First-principles data

* CaMgPd2 [P4/mmm]: r²SCAN η of the EFG at Pd 0.00, Pd quadrupolar coupling constant CQ (absolute value) 32.0 MHz, highest Pd NQR frequency 9.59 MHz
* Li6FeBr6Cl2 [I4/mmm]: r2SCAN+U separation of the two highest valence bands in the VBM spin channel 0.00 eV